{"compound": "BaZnSe2", "space_group": "P42/m", "method": "r2SCAN+rVV10", "K0 [GPa]": 27}
{"compound": "tetragonal Mg2CoH5", "system": "at 300 K", "method": "DFT-r2SCAN", "cubic force at classical thermal amplitudes (% of harmonic)": 20, "Γ_4ph as a percentage of Γ_total for heat-carrying phonons": 15, "Wigner coherence term as a percentage of total κL": 4}
{"compound": "c-In2O3", "system": "complex of the indium vacancy and fluorine at the oxygen position (VIn–FO)", "method": "DFT-HSE06", "μ_spin(q = -2) [μB]": 0}
{"compound": "LiOsCl6", "space_group": "C2/m", "system": "neutral hydrogen in an interstitial position (H_i), 32-atom cell, from the pure elements", "method": "r2SCAN+rVV10", "ΔEf [eV]": -0.2}
{"compound": "Ag3TaSSe3", "space_group": "R3m", "system": "Mg substituting for Ag, 1 in 12", "method": "DFT-PBEsol", "total spin moment per cell [μB]": 0.926, "highest spin magnetic moment among all atomic sites [μB]": 0.183}
{"compound": "monoclinic BaSi2O5", "method": "DFT-HSE06", "calculated band gap Eg [eV]": 6.6}
{"compound": "Rb2CdCl4", "space_group": "I4/mmm", "method": "r2SCAN+rVV10", "C11 [GPa]": 48.9, "C12 [GPa]": 9.7, "C13 [GPa]": 15.4, "C33 [GPa]": 47.5, "C44 [GPa]": 5.3, "C66 [GPa]": 8.4}
{"compound": "Cs4FeSe4", "space_group": "P42/nmc", "method": "r2SCAN+rVV10", "E above hull [meV atom⁻¹]": 77, "cohesive energy [eV per atom]": 3.19, "density [g/cm³]": 4.23}